Calculated properties

* Mn2N3OTaZn (space group Cm, No. 8): HSE06 unit cell volume (Z = 2) 208.2 Å³
* AlGaF6 (aluminum gallium fluoride) (space group R-3, No. 148): PBEsol+D3(BJ) unit cell volume (hexagonal axes, 24 atoms) 252.8 Å³
* theta-Al2O3 (space group C2/m): PET-MAD-S 1.6 (machine-learned potential) cell volume 187.3 Å³, number of formula units Z 4
* Sn2GeSiO8 (space group Pm): PBEsol unit cell volume 124.5 Å³, number of formula units Z 1, volume per atom 10.37 Å³
* ReSi (space group P213): revTPSS cell volume V 107.1 Å³, number of atoms in the cell 8, volume per atom 13.39 Å³
* intermetallic Zr4Ti4Ag3Hg (space group I4mm, No. 107): rVV10 cell volume (Z = 2) 475.8 Å³
* Zr2NBr2 (space group P-3m1): r²SCAN+rVV10 unit cell volume 97.95 Å³, number of formula units Z 1, volume per atom 19.59 Å³
* CsTi2O3N (space group P-1): r²SCAN+rVV10 cell volume V 217.8 Å³, number of formula units Z 2
* Mg4ZnO5 (space group C2/m): r2SCAN volume of the conventional unit cell 187.6 Å³, number of formula units Z 2
* CaMn2NAs (space group Cmcm): HSE06 (remark: doubtful: it relaxed to a cell whose proportions differ from the given one's by over 8%) unit cell volume (20 atoms) 338.5 Å³
* MgHgO2 (space group R-3m): r2SCAN volume of the unit cell (hexagonal axes) 159.9 Å³, number of formula units Z 3
* LuPaO4 (lutetium protactinium oxide) (space group I41/amd, No. 141): r2SCAN unit-cell volume 301.0 Å³, number of atoms in the cell 24